r²SCAN run on CaSc2Au4In [R-3m] finished: In 5p orbital occupancy per atom = 2.8, indium 5p band centre (filled states only, Fermi level at zero) = -3.33 eV